Calculated properties

We ran r²SCAN on Sr2Zr7O16 (R-3) and found that its conduction-band density-of-states effective mass is 11 m₀, its effective DOS N_c (T = 300 K) is 9.2e+20 cm^-3, its E_CB2 − E_CB1 is 0.01 eV, its valence-band hole effective mass is 3.7 m₀, its m*_DOS,h is 4.1 m₀ and its N_V (300 K) is 2.1e+20 cm^-3.

We ran r2SCAN+rVV10 on CdBeTe2 (P-4m2) and found that its conduction-band density-of-states effective mass is 0.34 m₀, its effective DOS N_c (T = 300 K) is 4.9e+18 cm^-3, its E_CB2 − E_CB1 is 0.38 eV, its valence-band hole effective mass is 0.44 m₀, its m*_DOS,h is 1.0 m₀ and its N_V (300 K) is 2.5e+19 cm^-3.

When RbCd2PuCl8 (P-1) is calculated with r2SCAN+rVV10, the conduction-band density-of-states effective mass is 18 m₀, the effective DOS N_c (T = 300 K) is 2e+21 cm^-3, the ΔE to next CB (same spin) is 0.02 eV, the energy offset to the CBM of the other spin channel is 1.02 eV, the m*_DOS,h is 20 m₀ and the N_V (300 K) is 2.3e+21 cm^-3.

When Sc(NH3)3Cl3 (P-1) is calculated with r2SCAN+rVV10, the conduction-band density-of-states effective mass is 10 m₀, the effective DOS N_c (T = 300 K) is 8.2e+20 cm^-3, the E_CB2 − E_CB1 is 0.00 eV, the valence-band hole effective mass is 5.7 m₀, the m*_DOS,h is 6.3 m₀ and the N_V (300 K) is 4e+20 cm^-3.

We ran r2SCAN+rVV10 on InPu2Cl6 (P-31m) and found that its conduction-band density-of-states effective mass is 13 m₀, its effective DOS N_c (T = 300 K) is 1.2e+21 cm^-3, its ΔE to next CB (same spin) is 0.03 eV, its energy offset to the CBM of the other spin channel is 1.20 eV, its valence-band hole effective mass is 40 m₀ and its m*_DOS,h is 12 m₀.

When C24H10Br2F8N4 (P-1) is calculated with r2SCAN+rVV10, the conduction-band density-of-states effective mass is 9.5 m₀, the effective DOS N_c (T = 300 K) is 7.4e+20 cm^-3, the E_CB2 − E_CB1 is 0.42 eV, the m*_DOS,h is 20 m₀, the N_V (300 K) is 2.3e+21 cm^-3 and the energy spacing of the two uppermost valence bands is 0.09 eV.

We ran r²SCAN on AsIO5 (Cc) and found that its conduction-band density-of-states effective mass is 2.0 m₀, its effective DOS N_c (T = 300 K) is 7e+19 cm^-3, its E_CB2 − E_CB1 is 0.75 eV, its valence-band hole effective mass is 1.4 m₀, its m*_DOS,h is 1.9 m₀ and its N_V (300 K) is 6.7e+19 cm^-3.

When Mg2Ga2S5 (P-3m1) is calculated with r2SCAN+rVV10, the conduction-band density-of-states effective mass is 0.26 m₀, the effective DOS N_c (T = 300 K) is 3.3e+18 cm^-3, the E_CB2 − E_CB1 is 0.28 eV, the valence-band hole effective mass is 2.1 m₀, the m*_DOS,h is 4.5 m₀ and the N_V (300 K) is 2.4e+20 cm^-3.